Crystal; Symmetry; Case; Functional; Remark; Result
Fe2CuGe2 (100); No. 51; top layer FeGe2, then FeCu; DFT (r2SCAN); -; E_vac − EF 4.49 eV
Li2MgUTe4; P2/m; -; r²SCAN+rVV10; -; U-projected spin moment magnitude from a calculation with spin-orbit coupling 2.05 μ_B
Ba5La; Cm; -; DFT (r2SCAN); -; "barium 5d density of states at the Fermi energy per eV per barium atom 0.64; lanthanum 5d density of states at the Fermi energy per eV per lanthanum atom 1.02; lanthanum 4f density of states at the Fermi energy per eV per lanthanum atom 0.061"
C13H10CrO5; No. 2; -; r²SCAN+rVV10; -; "principal component of the electric field gradient at the chromium site 3.38 ×10²¹ V/m²; EFG asymmetry parameter η at the Cr site 0.31; magnitude of e²qQ/h at the Cr site 12.2 MHz; highest-frequency Cr NQR line 6.22 MHz"
MnAg2AuS4; No. 121; -; MACE-MPA-0 (machine-learned potential); doubtful: it relaxed to a cell whose proportions differ from the given one's by over 8%; lowest zone-centre optic mode frequency (negative when imaginary) 16.95 1/cm
MgRh5; P-62m; -1% biaxial strain in the (0001) plane; DFT (PBEsol); -; "D(E) averaged from about 0.2 eV below to about 0.2 eV above EF 1.206 states/eV per atom; E(ε) − E(0) 3.799 meV per atom; mean in-plane normal stress in the tension-positive convention -4.361 GPa"
RbFeP2O7; No. 14; -; r²SCAN+U; -; "shear modulus of elasticity 39.3 GPa; elastic modulus 96.9 GPa; Poisson's coefficient ν 0.23; calculated density 3.47 g/cm³; bulk modulus of elasticity 59.4 GPa; AU 0.35"
K2CuNbS4 (011); No. 70; top layer K, then S; r²SCAN+rVV10; -; outward relaxation of surface K atoms relative to the slab center -0.24 Å
LaRhGa6; No. 123; -; DFT (r2SCAN); -; "principal component of the electric field gradient at the lanthanum site 6.22 ×10²¹ V/m²; EFG asymmetry parameter η at the La site 0.00; magnitude of e²qQ/h at the La site 31.0 MHz; highest-frequency La NQR line 6.64 MHz; principal component of the electric field gradient at the rhodium site 0.61 ×10²¹ V/m²; EFG asymmetry parameter η at the Rh site 0.00"
OsC4O4Cl2; No. 15; -; r²SCAN+rVV10; -; "elastic stiffness constant C11 20.2 GPa; elastic stiffness constant C12 5.1 GPa; elastic stiffness constant C13 7.2 GPa; elastic stiffness constant C22 34.8 GPa; elastic stiffness constant C23 6.6 GPa; elastic stiffness constant C33 19.1 GPa"
Na4Mn3USe8; No. 166; -; DFT (r2SCAN); -; N(EF) with SOC 0.15 per eV per atom
LaAuSn; P63mc; +2% biaxial strain in the (0001) plane, other dimensions held; PET-OMat-S (machine-learned potential); -; "E(ε) − E(0) 11.77 meV per atom; mean in-plane normal stress in the tension-positive convention 3.367 GPa"